Within DFT (r2SCAN), ZrMnTlS$_3$ (space group Cmcm, No. 63) is found to have a sizes of spin moments (with spin-orbit coupling, Mn) of 3.74 μB and a sizes of spin moments (with spin-orbit coupling, Zr) of 0.24 μB.